compound  symmetry  functional  remark  result
hexagonal MgScV₂MoN₅  P6₃mc  PBEsol  -  unit-cell volume (Z = 2) 187.6 Å³; volume per atom 9.380 Å³
rhombohedral PbZnSe₂ (lead zinc selenide)  R-3m  PBE  -  unit-cell volume (hexagonal axes, 12 atoms) 291.6 Å³; volume per atom 24.30 Å³
tetragonal intermetallic CoNi  P4/mmm  MACE-MPA-0 (machine-learned potential)  -  unit-cell volume 65.54 Å³; number of atoms in the cell 6
K4BeAs2  R-3m  PET-OMat-S (machine-learned potential)  -  cell volume V (hexagonal axes) 737.9 Å³; number of atoms in the cell 21; volume per atom 35.14 Å³
monoclinic CaFeO(AsO₄)  C2/c  r2SCAN+U  -  unit cell volume 389.1 Å³; number of atoms in the cell 32
NiGe2O5  P1  r2SCAN+U  -  cell volume 332.2 Å³; number of atoms in the cell 32
In4Te2SeS  P3m1  MACE-MPA-0+D3(BJ) (machine-learned potential)  -  volume of the conventional unit cell 252.1 Å³; number of formula units Z 1; volume per atom 31.51 Å³
Al23O7  P3m1  PBEsol  -  volume of the unit cell (Z = 1) 402.3 Å³
orthorhombic intermetallic ZrMnPt₂  Pmmm  MS-B86bl  not the ground state  cell volume (4 atoms) 62.96 Å³
Hf2CuGe4  Cmcm  LDA  -  unit cell volume 448.6 Å³; number of formula units Z 4
orthorhombic titanium disulphide (TiS₂)  Pca2₁  r2SCAN  -  unit-cell volume (12 atoms) 209.2 Å³; volume per atom 17.43 Å³
orthorhombic intermetallic Pt₅PdCo₆  Immm  PET-OMat-S (machine-learned potential)  -  unit-cell volume (24 atoms) 321.9 Å³
ZrW2AlC4  C2/m  r2SCAN  -  unit cell volume 171.9 Å³; number of atoms in the cell 16
C14 ScFe2  P63/mmc  PET-OMat (a learned potential that was trained on PBE), at its own relaxed structure and not DFT's  -  unit-cell volume (12 atoms) 168.7 Å³
tetragonal VNbCN  P4/nmm  PBEsol  -  cell volume 78.17 Å³; number of formula units Z 2
rhombohedral Cs₂CuMn₃F₁₂ (cesium copper manganese fluoride)  R-3m  PBE+U  -  conventional cell volume (hexagonal axes) 908.3 Å³; number of atoms in the cell 54; volume per atom 16.82 Å³
orthorhombic La₂PtPdP₂ (lanthanum platinum palladium phosphide)  Amm2  MACE-MPA-0 (machine-learned potential)  -  cell volume 255.4 Å³; number of formula units Z 2
rhombohedral Si₂CN  R-3m  LDA  -  unit cell volume (hexagonal axes, 12 atoms) 103.2 Å³
tetragonal ReAlSi (rhenium aluminum silicide)  P4/nmm  PBEsol  -  volume of the unit cell 80.63 Å³; number of formula units Z 2; volume per atom 13.44 Å³
PbCd5S6  R3  PBEsol  -  unit cell volume (hexagonal axes) 936.6 Å³; number of formula units Z 3
inverse spinel dicadmium stannate  P4₁22  r2SCAN  -  unit cell volume (Z = 4) 390.9 Å³; volume per atom 13.96 Å³
Cu12Sb4S13  I-43m  PBE+D3  -  unit cell volume 1063 Å³; number of formula units Z 2
tetragonal Li₂CaPbO₄ (lithium calcium lead oxide)  I-42m  PET-OMAD-S (machine-learned potential)  -  cell volume V 196.6 Å³; number of formula units Z 2; volume per atom 12.29 Å³
orthorhombic Sm₃Ru₂Ge₂ (samarium ruthenium germanide)  Pbcm  r2SCAN  -  unit cell volume 601.4 Å³; number of formula units Z 4; volume per atom 21.48 Å³